Crystal, Functional, Remark, Result
P63/mmc MoS2(0001) on Fm-3m CaTe(100), r2SCAN+rVV10, -, work of separation W_sep 0.320 J/m2; shortest film–substrate distance 3.49 Å; interface dipole 0.149 eV
Pnma Sb2Se3 (100) covered by Fm-3m SrF2 (110), r2SCAN+rVV10, -, work of separation W_sep 0.271 J/m2; shortest film–substrate distance 2.80 Å; interface dipole -0.545 eV
Cmcm TiSi2 (010) covered by P6_3mc MoN (10-10), r2SCAN+rVV10, -, work of separation W_sep 3.43 J/m2; shortest film–substrate distance 2.10 Å; CPD 1.02 eV
I4/mcm TlInSe2 (110) covered by P6_3/mmc MoSe2 (0001), r2SCAN+rVV10, -, work of separation W_sep 0.260 J/m2; shortest film–substrate distance 3.54 Å; interface dipole 0.162 eV
P2_1 HfZrO4 (001) [ferroelectric hafnia (100)] covered by C2/m NbSb2 (20-1), r2SCAN+rVV10, this method failed a lab check: work of separation, work of separation W_sep 0.86 J/m2
I-42m Cu2CdGeTe4 (110) covered by P6_3/mmc WSe2 (0001), r2SCAN+rVV10, -, work of separation W_sep 0.22 J/m2; shortest film–substrate distance 2.47 Å; interface dipole -0.59 eV
Ia-3 Y2O3 (110) covered by Fddd Sc2S3 (001), r2SCAN+rVV10, -, work of separation W_sep 1.24 J/m2; shortest film–substrate distance 1.98 Å; interface dipole 1.84 eV
"Amm2 BaTiO3 (100) covered by P-4m2 AlInP2 (001) [zincblende (100)], coincidence cell 3", r2SCAN+rVV10, -, work of separation W_sep 1.25 J/m2; shortest film–substrate distance 2.11 Å; interface dipole -0.248 eV
P31c Si3N4 (10-10) covered by Immm Na2PtO2 (001), r2SCAN+rVV10, -, work of separation W_sep 2.69 J/m2; shortest film–substrate distance 1.69 Å; interface dipole -3.62 eV
Ta (110)/M′-fergusonite-structured YTaO4 (−111) stack, r2SCAN+rVV10, this method failed a lab check: a work of adhesion's change between two substrates, work of separation W_sep 1.91 J/m2; adhesion work (no more than twice the surface energy of the metal) 1.91 J/m2; Young–Dupré contact angle 109 °
Mo (110)/zircon-structured ZrSiO4 (101) stack, r2SCAN+rVV10, this method failed a lab check: a work of adhesion's change between two substrates, work of separation W_sep 1.74 J/m2; adhesion work (no more than twice the surface energy of the metal) 1.74 J/m2; Young–Dupré contact angle 119 °
Pm-3m ErMg(110) on Pnma SrCaGe(001), r2SCAN+rVV10, this method failed a lab check: work of separation, work of separation W_sep 1.23 J/m2
P4/nmm BiOI (001) covered by P4/nmm BiOCl (001), r2SCAN+rVV10, -, work of separation W_sep 0.335 J/m2; shortest film–substrate distance 3.84 Å; interface dipole 0.335 eV
V (110)/BaO-terminated cubic perovskite-structured BaZrO3 (001) stack, r2SCAN+rVV10, this method failed a lab check: a work of adhesion's change between two substrates, work of separation W_sep 1.31 J/m2; adhesion work (no more than twice the surface energy of the metal) 1.31 J/m2; Young–Dupré contact angle 124 °
I-42m V3S(110) on P63/mmc Er(10-11), r2SCAN+rVV10, -, work of separation W_sep 2.53 J/m2; shortest film–substrate distance 2.64 Å; CPD 0.786 eV
Fm-3m MgO(100) on I4/mmm Ca4As2O(001), r2SCAN+rVV10, -, work of separation W_sep 0.607 J/m2; shortest film–substrate distance 2.47 Å; interface dipole -0.639 eV
F-43m AlP (110) covered by P2_13 RuSi (110), r2SCAN+rVV10, -, work of separation W_sep 2.01 J/m2; shortest film–substrate distance 2.22 Å; interface dipole 0.65 eV
P2_1/c La2SiO5 (10-1) covered by Fm-3m ZrO2 (110), r2SCAN+rVV10, -, work of separation W_sep 1.93 J/m2; shortest film–substrate distance 2.03 Å; interface dipole -0.29 eV
Fm-3m SrO (100) covered by P-3m1 Rb2PtC2 (10-10), r2SCAN+rVV10, -, work of separation W_sep 0.286 J/m2; shortest film–substrate distance 2.90 Å; interface dipole -0.535 eV
Im-3m K (110) covered by Pm-3m NiAl (110), r2SCAN+rVV10, -, work of separation W_sep 1.01 J/m2; shortest film–substrate distance 3.11 Å; CPD 2.38 eV
Pbca PdSe2 (001) covered by Fm-3m LuS (100), r2SCAN+rVV10, this method failed a lab check: work of separation, work of separation W_sep 1.67 J/m2
Fd-3m C (110) covered by I4/mcm Ta5Si3 (110), r2SCAN+rVV10, this method failed a lab check: work of separation, work of separation W_sep 5.40 J/m2
Pbam Bi2Al4O9 (010) covered by Fm-3m CaF2 (110), r2SCAN+rVV10, -, work of separation W_sep 0.489 J/m2; shortest film–substrate distance 2.49 Å; interface dipole 0.351 eV
Ibam SiS2 (010) covered by Fm-3m Ni (100), r2SCAN+rVV10, this method failed a lab check: work of separation, work of separation W_sep 1.81 J/m2
Fm-3m SrO (100) covered by I4/mcm Fe2B (001), r2SCAN+rVV10, this method failed a lab check: work of separation, work of separation W_sep 2.05 J/m2
I-42d CuGaSe2 (110) covered by P4_12_12 MgAs4 (100), r2SCAN+rVV10, -, work of separation W_sep 0.608 J/m2; shortest film–substrate distance 2.33 Å; interface dipole -0.256 eV
P-4m2 CdZnTe2 (100) [zincblende (110)] covered by Fm-3m LaN (100), r2SCAN+rVV10, -, work of separation W_sep 0.671 J/m2; shortest film–substrate distance 2.23 Å; interface dipole -1.78 eV
Fm-3m YSe (100) covered by P4/mmm TiAlN2 (001) [rock salt (100)], r2SCAN+rVV10, -, work of separation W_sep 1.30 J/m2; shortest film–substrate distance 2.62 Å; CPD -1.00 eV
Pm-3m RbMnF3 (111) covered by P-3m1 Mg3Nb6O11 (0001), r2SCAN+rVV10, -, work of separation W_sep 1.38 J/m2; shortest film–substrate distance 1.94 Å; interface dipole 1.60 eV
Ag (111)/calcite-structured CaCO3 (10−14) stack, r2SCAN+rVV10, this method failed a lab check: a work of adhesion's change between two substrates, work of separation W_sep 0.500 J/m2; adhesion work (no more than twice the surface energy of the metal) 0.500 J/m2; Young–Dupré contact angle 127 °
P63/mmc Zr(0001) on Pm-3m FeCo(110), r2SCAN+rVV10, -, work of separation W_sep 4.34 J/m2; shortest film–substrate distance 2.49 Å; CPD -0.634 eV
Pm-3m YZn (110) covered by P6/mmm TaB2 (10-11), r2SCAN+rVV10, -, work of separation W_sep 2.94 J/m2; shortest film–substrate distance 2.24 Å; CPD 0.798 eV